Calculated properties

r2SCAN with HSE06 band edges run on CZTS (Pmn2_1, orthorhombic), substitutional Sb impurity at the Sn site (Sb_Sn) finished: donor level (0/+1) above E_v = 0.53 eV, donor ionization energy (0/+1) = 0.70 eV, acceptor ionization energy (−1/0) = 0.68 eV, acceptor level (−1/0) below E_c = 0.55 eV
r2SCAN + SOC run on BaMg2Bi2 (P-3m1, trigonal), p-type carriers (remark: The undoped crystal's own electrons and holes change the coefficient by 10 μV/K or more up to 10¹⁸ per cm³ at 600 K and up to 10¹⁹ at 900 K, and the second set's often at heavier doping and lower temperature too. Those values hang on the gap, and on giving electrons and holes the same relaxation time. r2SCAN usually makes a gap too narrow. HSE06 gives these bands a gap of 0.50 eV) finished: maximum S²σ/τ at room temperature = 3.9 ×10¹⁰ W/(m K² s), maximum S²σ/τ at 600 K = 11 ×10¹⁰ W/(m K² s), maximum S²σ/τ at 900 K = 24 ×10¹⁰ W/(m K² s)
DFT-PBEsol run on TlNO3 (R3m), on the lattice of KNO3 finished: mean nearest-neighbor separation = 1.573 angstrom, mean distance between the thallium site and the 9 closest atoms = 2.848 angstrom
DFT-r2SCAN run on Ca2MgIn8 (P4/mmm, tetragonal) finished: ΔH_f = -0.30 eV/atom
r2SCAN+rVV10 run on Ge2Te3 (R-3m, rhombohedral) finished: bulk modulus B = 34 GPa
rVV10 run on TiHf2S2Se4 (P3m1), at 0.5 GPa finished: bulk modulus B = 41 GPa
r2SCAN+U run on Ba2SrCo2O6 (R-3m, rhombohedral) finished: volume = 18.0 Å^3/atom
r2SCAN+rVV10 run on orthorhombic scandium digermanide (010) deposited on cubic rubidium sulfide (110) finished: shortest nearest-neighbor distance across the interface = 2.32 angstrom, interface dipole Δ = 3.20 eV
DFT-HSE06 run on InP (F-43m), N migration by the vacancy mechanism, zinc-blende, on P's site, paired with a vacancy of P, charge +1 finished: 3D migration energy barrier E_m = 2.64 eV, highest transition-state energy among solute hops = 2.64 eV
DFT-r2SCAN run on Ti5Nb2Mo2 (C2/m) (remark: metallic, and in good metals electrons carry most of the heat) finished: B/G = 3.19, v_l = 5.52 km s⁻¹, shear wave velocity = 2.60 km s⁻¹, Debye sound velocity v_D = 2.92 km s⁻¹, Debye temperature = 339 K, minimum lattice thermal conductivity = 0.91 W/mK
DFT-r2SCAN run on TaVC2 (R-3m, rhombohedral) finished: position of the reflectivity dip = 430 nm, reflectance at the dip minimum = 40 %
r2SCAN+U run on Li3FeV(PO4)2F2 (P-1, triclinic) finished: ΔH_f = -2.61 eV/atom
r2SCAN+U run on Mn2Pd3O8 (C2/m, monoclinic) finished: vibrational Helmholtz free energy at 50 K = 69 meV/atom, vibrational Helmholtz free energy at 100 K = 67 meV/atom, vibrational Helmholtz free energy at 200 K = 60 meV/atom, vibrational Helmholtz free energy at 298 K = 45 meV/atom, vibrational Helmholtz free energy at 600 K = -36 meV/atom, vibrational Helmholtz free energy at 1000 K = -199 meV/atom
DFT-r2SCAN run on Tl2HfSi3O9 (P6_3/m, hexagonal) finished: calculated E_g = 3.76 eV
HSE06 + SOC run on In0.75Ga0.25P/In0.375Al0.625As on InP(110) finished: conduction-band edge of In0.375Al0.625As above that of In0.75Ga0.25P = 0.397 eV, valence-band edge of In0.75Ga0.25P above that of In0.375Al0.625As = -0.100 eV, calculated energy gap of In0.75Ga0.25P = 1.262 eV, calculated energy gap of In0.375Al0.625As = 1.559 eV
DFT-r2SCAN run on Hf2ZrS4Se2 (C2, monoclinic), ultrathin sheet, 2-layer-thick film finished: calculated lowest direct band-gap energy E_dir = 1.740 eV
DFT-r2SCAN run on Sc3Pd2Zn4 (C2/m, monoclinic) finished: first-neighbor distance r(Pd–Zn) = 2.53 angstrom, minimum Zn–Zn interatomic distance = 2.53 angstrom, first-neighbor distance r(Sc–Zn) = 2.77 angstrom
DFT-r2SCAN run on In3GaP3As (Amm2), +3% biaxial strain in the (001) plane, other dimensions held finished: elastic strain energy = 20.14 meV/atom, mean in-plane stress σ_∥ (positive = tensile) = 4.029 GPa
r2SCAN+rVV10 run on AlTe2Br4 (I4/mmm) finished: ΔH_f = -0.76 eV/atom
r2SCAN+rVV10 run on molybdenum disulfide (P-6m2, hexagonal) finished: ΔH_f = -0.97 eV/atom; vs experiment: MoS2 (P63/mmc): formation enthalpy = -276.1 kJ/mol, or -0.9539 eV/atom (single crystal, 298 K)
DFT-PBEsol run on In4N3As (P3m1), -3.6% uniaxial strain along [0001] (remark: doubtful) finished: elastic strain energy = 10.18 meV/atom
r2SCAN+rVV10 with HSE06 band edges run on Pnma SnSe(100) on I41/amd NbBO4(110), fit 2 finished: valence-band edge of SnSe above that of NbBO4 = 3.96 eV, conduction-band edge of SnSe above that of NbBO4 = 0.643 eV
DFT-r2SCAN run on CuTaO3 (R-3c, rhombohedral) finished: ΔH_f = -2.24 eV/atom
r2SCAN+rVV10 run on Ni2CoSe4 (Cm, monoclinic) finished: ρ_calc = 7.07 g/cc, energy relative to the most stable decomposition products = 51 meV/atom, atomization energy per atom = 4.00 eV/atom, DOS(E_F) = 0.42 per eV per atom
DFT-r2SCAN run on Sc2RuAu (Fm-3m, cubic) finished: volume = 17.7 Å^3/atom
r2SCAN+rVV10 run on 4H-niobium diselenide finished: vibrational Helmholtz free energy at 50 K = 31 meV/atom, vibrational Helmholtz free energy at 100 K = 28 meV/atom, vibrational Helmholtz free energy at 200 K = 10 meV/atom, vibrational Helmholtz free energy at 298 K = -19 meV/atom, vibrational Helmholtz free energy at 600 K = -151 meV/atom, vibrational Helmholtz free energy at 1000 K = -385 meV/atom
r2SCAN + SOC run on WFe2Ir (P4/mmm, tetragonal) finished: orbital contribution to the Fe magnetic moment with spins oriented along the c axis = 0.079 Bohr magnetons, μ_orb of Fe (spins ∥ a) = 0.107 Bohr magnetons
DFT-r2SCAN run on TiIr7 (Fm-3m, cubic), neutral vacancy on the Ti sublattice (V_Ti), Ti-rich growth conditions finished: defect formation enthalpy ΔH_f = 4.22 eV
DFT-PBEsol run on DyFe3B2 (P6/mmm, hexagonal) finished: calculated E_g = 0.00 eV
DFT-r2SCAN run on Ag3ZnAl2 (Pmmn, orthorhombic) finished: number of 4d electrons per silver atom in filled states = 9.8, normalized first moment of the occupied Ag 4d projected density of states about E_F = -5.60 eV, number of 3d electrons per zinc atom in filled states = 10, normalized first moment of the occupied Zn 3d projected density of states about E_F = -7.85 eV, number of 3p electrons per aluminum atom in filled states = 2.7, normalized first moment of the occupied Al 3p projected density of states about E_F = -3.97 eV
HSE06+D3 run on LaCuSiTe4 (Cc, monoclinic) finished: net magnetization = 0.00 μ_B/atom
WC run on YOs2Si2 (I4/mmm, tetragonal), neutral native Os interstitial (Os_i), 25-atom supercell, referenced to the pure elements (remark: doubtful: it includes the strain energy of another functional's geometry) finished: defect formation enthalpy ΔH_f = 4.04 eV